Computed values

| Compound | Space group | Functional | Remark | Result |
|---|---|---|---|---|
| ZnCl2 | I-42d | SevenNet-l3i5 (machine-learned potential) | doubtful: it relaxed to a cell whose proportions differ from the given one's by over 8% | cell volume V (Z = 4) 362.3 Å³ |
| Ba3Pd2Ag3 | Cmcm | DFT-r2SCAN | - | conventional cell volume 956.2 Å³; number of atoms in the cell 32 |
| Ni3Ag2Cu | P3m1 | EAM (force field) | - | volume of the unit cell 163.3 Å³; number of atoms in the cell 12 |
| TiPdNiGa | F-43m | DFT-PBEsol | - | unit-cell volume (16 atoms) 217.0 Å³; volume per atom 13.56 Å³ |